Calculated properties

| Formula | Space group | Functional | Result |
|---|---|---|---|
| Sn2ZnS2Se | Imm2 | vdW-DF-cx | unit cell volume 327.9 Å³; number of atoms in the cell 12 |
| Fe₂La₃Ge₂ | Immm | HSE06 | unit cell volume 324.6 Å³; number of atoms in the cell 14 |
| colquiriite AlCaLiF₆ | - | r²SCAN+D3 | unit cell volume (18 atoms) 205.6 Å³ |
| B2 CuPd | Pm3̄m | MACE-MPA-0 (machine-learned potential) | unit cell volume (2 atoms) 27.62 Å³; volume per atom 13.81 Å³ |
| AgV₂Zr₃ | P4/mmm | PBEsol | unit cell volume (6 atoms) 108.9 Å³ |
| RbSbSe₂ | P1̄ | r²SCAN+rVV10 | unit cell volume (Z = 4) 519.8 Å³ |
| HgCd₃S₂Se₂ | R3m | SevenNet-0 (machine-learned potential) | unit cell volume (hexagonal axes) 680.2 Å³; number of formula units Z 3 |
| InTh₂H₄ | I4/mcm | r2SCAN | unit cell volume (Z = 4) 397.3 Å³; volume per atom 14.19 Å³ |
| GdIn16CrAs6Se36 | P1 | r²SCAN+rVV10 | unit cell volume (60 atoms) 1625 Å³; volume per atom 27.08 Å³ |
| Rh₄Ti₃Mg | R3̄m | r2SCAN | unit cell volume (hexagonal axes, Z = 3) 353.5 Å³; volume per atom 14.73 Å³ |
| Ni₆Pt₃PdCo₆ | Fmm2 | r2SCAN | unit cell volume 768.9 Å³; number of atoms in the cell 64; volume per atom 12.01 Å³ |
| TiPtRu₃Si₅ | P4mm | PBE | unit cell volume (Z = 1) 134.7 Å³; volume per atom 13.47 Å³ |
| BiSn₂Au | R3̄m | PBEsol | unit cell volume (hexagonal axes) 314.1 Å³; number of formula units Z 3 |
| W₃TaSi₈ | Pmmm | MS-PBEl | unit cell volume (Z = 1) 164.2 Å³ |
| HfZr3Si4Se2S2 | I4mm | PBEsol | unit cell volume 413.7 Å³; number of atoms in the cell 24 |
| ReNbO₄Cl₄ | Amm2 | r²SCAN+rVV10 | unit cell volume 415.8 Å³; number of formula units Z 2 |
| Ca₂Li₂Se₃ | R3̄m | HSE06+D3 | unit cell volume (hexagonal axes, 21 atoms) 445.0 Å³ |
| NiCoWTi | Pmmm | MACE-MPA-0 (machine-learned potential) | unit cell volume 52.78 Å³; number of atoms in the cell 4; volume per atom 13.20 Å³ |
| Sn₂Cs₂O₃ | P2₁ | r²SCAN+rVV10 | unit cell volume (14 atoms) 351.3 Å³ |
| WTiC | P3m1 | r2SCAN | unit cell volume 37.48 Å³; number of atoms in the cell 3; volume per atom 12.49 Å³ |
| SnGeSi₂O₈ | P3 | r2SCAN | unit cell volume (12 atoms) 217.7 Å³; volume per atom 18.14 Å³ |
| Mg₂Cd₃STe₄ | R3m | PET-OMAD-S (machine-learned potential) | unit cell volume (hexagonal axes) 951.4 Å³; number of formula units Z 3 |
| ZnPd₂Ba₂ | C2/c | r2SCAN | unit cell volume (20 atoms) 528.6 Å³ |
| HoPd5Ge | P4/mmm | r2SCAN | unit cell volume 116.5 Å³; number of formula units Z 1 |